Computed values

Formula	Symmetry	Case	Theory	Remark	Result
Li4Cu2Zn7Al4Se16	I-42m, #121	(110) face	DFT (r2SCAN)	-	surface ionization energy 5.22 eV
MgCdS2	P-4m2, #115	-	MACE-MPA-0 (machine-learned potential)	-	formation energy -1.03 eV/atom
SrTeO4 (strontium tellurate)	Pbcn, #60	-	DFT (r2SCAN)	-	depth of the self-trapped electron's level 2.26 eV; electron self-trapping energy 0.63 eV; self-trapping energy of an electron on a metal or metalloid 0.63 eV
Se2S	C2	at 600 K	r2SCAN+rVV10	-	frequency below which heat is carried in 100 nm grains (50%) 45 cm-1; frequency below which heat is carried in 100 nm grains (90%) 103 cm-1
NiFeAl2S5	Cm, #8	-	r2SCAN+rVV10	the magnetic order is undecided	largest atomic moment 3.28 μB; magnetisation 0.07 T; size of the spin polarisation at Fermi level 13 %
AuIn1.524Al0.476	Fm-3m, #225	random mixed crystal	DFT (r2SCAN)	-	formation energy -0.31 eV/atom
PdThTe2	P3m1, #156	-	r2SCAN+rVV10 shifted to the HSE06 gap	-	calculated onset above band gap 0.59 eV; onset of direct absorption at 10 per μm 2.25 eV; direct absorption at 589 nm 5.8 per μm; efficiency of an ideal solar cell 0.5 μm thick by direct absorption 15.5 %
Ag2RhAu	Cmmm, #65	-	DFT (r2SCAN)	-	bulk modulus 141 GPa